According to r²SCAN, the (001) surface of BaY2CuO5 in Pnma (ending in Ba over O) has a vertical relaxation of surface barium (negative towards the centre of the slab) of -0.21 Å.
According to r²SCAN, Al3PAs2 in Imm2 (+1.5% biaxial strain in the (001) plane) has a minimum optical phonon frequency ω_min at the Γ point (imaginary modes negative) of 106.9 cm⁻¹, an average lattice thermal conductivity at 300 K of 53.60 W/m·K and a mean phonon thermal conductivity κph at 300 K, excluding phonon-isotope scattering of 53.60 W/m·K.
At the GGA-PBEsol level, MgZr3Ir2NiAl2 in Amm2 shows a θD^el of 349.3 K.
At the r²SCAN level, BaVSe4 in P-1 shows an atomic volume of 26.2 Å^3/atom.
At the r²SCAN level, Yb5Au3 in I4/mcm shows a formation energy from the elements of -0.79 eV/atom.
According to r²SCAN, SrMn2As2 in I4/mmm (evaluated at temperature T = 600 K) has an upper cut-off frequency enclosing 50% of the integrated spectral thermal conductivity κ(ω) for 100 nm grains of 64 cm⁻¹ and an upper cut-off frequency enclosing 90% of the integrated spectral thermal conductivity κ(ω) for 100 nm grains of 191 cm⁻¹.
At the r²SCAN+U level, TaMoO4 in Cmmm shows a number of 5d electrons per tantalum atom in filled states of 2.3, a barycentre of the filled part of the Ta 5d band referenced to the valence band edge Ev of -5.61 eV, a number of 4d electrons per molybdenum atom in filled states of 4.0, a barycentre of the filled part of the Mo 4d band referenced to the valence band edge Ev of -2.80 eV, a number of 2p electrons per oxygen atom in filled states of 4.9 and a barycentre of the filled part of the O 2p band referenced to the valence band edge Ev of -4.30 eV.
According to r²SCAN, CaZn2Sb2 in P-3m1 has a magnetic moment per atom of 0.00 μ_B/atom.
At the r²SCAN+rVV10 with HSE06 band edges level, F-43m GaAs(110) on Fm-3m ThO2(110) shows a valence-band offset (film minus the substrate) of 3.57 eV and a conduction-band offset (film minus the substrate) of -1.16 eV.
At the GGA-PBEsol level, WMo7 in Fm-3m (remark: without LO-TO splitting) shows an ω_max(Γ) of 285 cm⁻¹.
According to SevenNet-0+D3(BJ) (machine-learned potential), Ga4GeSb2Te in Cm has a formation energy from the elements of -0.09 eV/atom.
At the DD-RSH-CAM level, C2H18CdN2O12S2 in P-1 ((001) biaxial strain, ε = +1.6%) shows a theoretical VBM–CBM gap of 9.85 eV.
According to r²SCAN+rVV10, NaLi2TaSe4 in P-42m has a C11 of 26.3 GPa, a C12 of 1.5 GPa, a C13 of 1.8 GPa, a C33 of 25.4 GPa, a C44 of 0.7 GPa and a C66 of 2.7 GPa.
At the HSE06 level, a chlorine-for-oxygen substitution in amorphous Ta2O5 (site average) (remark: this method failed its lab check; a learned potential made the glass) shows a (0/+) charge transition level above the VBM of 4.55 eV and a (0/+) charge transition level below the CBM of 0.34 eV.
At the r²SCAN+rVV10 with HSE06 band edges level, the Si3Ge(112) (P-4m2) [diamond structure (110)]/ZnSiAs2(110) (I-42d) heterojunction (remark: not checked against measurements) shows a valence-band offset (film minus the substrate) of 0.30 eV and a conduction-band offset (film minus the substrate) of -0.57 eV.
At the BEEF-vdW level, Nb2MoNi in Fm-3m shows a N(E) within ~0.2 eV of EF of 1.217 states/eV per atom, a mean carrier speed at the Fermi energy of 3.179 10⁵ m/s, a G_Hill of 58.41 GPa, a VRH-averaged elastic modulus E of 159.3 GPa, a C11 of 247.3 GPa and a C12 of 168.0 GPa.
At the HSEsol level, MgLa2HfO6 in R-3 shows an atomic volume of 12.7 Å^3/atom.
According to r²SCAN, V3Ir2Pt in Imma has a magnetic moment per atom of 0.04 μ_B/atom.
At the r²SCAN+rVV10 level, Te4S in P3221 shows a magnetic moment per atom of 0.00 μ_B/atom.
At the r²SCAN+rVV10 level, MgIn5Se8 in F-43m shows an average net Bader charge per Mg atom of 1.65 e, an average net Bader charge per In atom of 1.19 e and an average net Bader charge per Se atom of -0.95 e.
At the HSE06 level, FeGa6Ge2 in P-62m shows a bulk modulus K of 84 GPa.
According to r²SCAN, NZP-type RbTi2(PO4)3 (evaluated at temperature T = 600 K) has a phonon thermal conductivity in the a direction inside one 100 nm grain of 1.5 W/m·K, an intragrain lattice thermal conductivity along b for a grain size of 100 nm of 1.5 W/m·K and a phonon thermal conductivity in the c direction inside one 100 nm grain of 1.7 W/m·K.
At the r²SCAN+U level, LaW9O28 in P6mm shows a partial DOS of La 5d states at EF per eV and La atom of 0.030, a partial DOS of La 4f states at EF per eV and La atom of 0.21, a partial DOS of W 5d states at EF per eV and W atom of 0.30 and a partial DOS of O 2p states at EF per eV and O atom of 0.059.
At the r²SCAN level, TiMnInC in P63mc shows a magnetic moment per atom of 0.80 μ_B/atom.